DFT results

Ti4FeRh5 (#123)
functional: DFT-r2SCAN
unit cell volume (10 atoms): 144.5 Å³

Cu2SiS3 (#36)
functional: DFT-PBEsol
unit cell volume: 413.3 Å³
number of atoms in the cell: 24

BaCuSF (#129)
functional: DFT-r2SCAN
volume of the conventional unit cell (Z = 2): 151.9 Å³
volume per atom: 18.99 Å³

SiF (#164)
functional: r²SCAN+rVV10
cell volume V: 72.44 Å³
number of atoms in the cell: 4

Ba2SnNbO6 (#123)
functional: DFT-PBEsol
volume of the conventional unit cell (10 atoms): 141.3 Å³

ScMoN2 (#166)
functional: PET-OMAD-S (machine-learned potential)
cell volume V (hexagonal axes): 123.1 Å³
number of atoms in the cell: 12
volume per atom: 10.26 Å³

Ni4VW3O16 (#3)
functional: DFT-r2SCAN
unit cell volume (24 atoms): 245.5 Å³
volume per atom: 10.23 Å³

MnCo3Ga2 (Cmmm)
functional: DFT-PBEsol
unit cell volume (Z = 2): 137.6 Å³

Cu2PI (P-6m2)
functional: PBE+D3(BJ)
conventional cell volume (12 atoms): 265.7 Å³

KRb2Ti3P3Br6 (#189)
functional: SevenNet-l3i5 (machine-learned potential)
unit cell volume (Z = 1): 453.6 Å³

CuAu-ordered AlGaAs2 (P-4m2)
functional: DFT-PBE
volume of the conventional unit cell: 94.60 Å³
number of formula units Z: 1
volume per atom: 23.65 Å³

TaVO5 (#107)
functional: PET-MAD-S 1.6+D3(BJ) (machine-learned potential)
unit-cell volume (14 atoms): 235.6 Å³

Tl3AsS3 (R3m)
functional: DFT-PBEsol
unit-cell volume (hexagonal axes): 539.0 Å³
number of atoms in the cell: 21
volume per atom: 25.67 Å³

Zr5Al3 (#69)
functional: DFT-r2SCAN
cell volume V (Z = 4): 647.9 Å³

TaNbO5 (#6)
functional: DFT (LDA)
unit cell volume (Z = 1): 94.63 Å³

W3Zr2Si4 (#12)
functional: MACE-MPA-0 (machine-learned potential)
unit-cell volume (Z = 2): 283.8 Å³